Pt₅PdGe₃ (Amm2) by PBEsol → unit cell volume (Z = 2) 272.7 Å³
ZnIrLa₂C (P4/mmm) by r²SCAN → conventional cell volume (Z = 1) 111.6 Å³
Zr₃HfO₈ (I4̄2m) by PET-MAD-S 1.6 (machine-learned potential) → volume of the conventional unit cell (24 atoms) 270.1 Å³
FeCN₂ (Cmcm) by PBEsol → volume of the conventional unit cell 154.6 Å³, number of atoms in the cell 16
Al₅AgNi₂ (Imm2) by r²SCAN → cell volume 223.0 Å³, number of atoms in the cell 16, volume per atom 13.94 Å³
Al₂NiRu₄Ge₃ (Cm) by r²SCAN → volume of the conventional unit cell 263.7 Å³, number of formula units Z 2
montroydite (HgO) by r²SCAN+rVV10 → unit-cell volume (Z = 4) 135.8 Å³
Li₂IrMg (Fmmm) by LDA → unit cell volume 220.2 Å³, number of atoms in the cell 16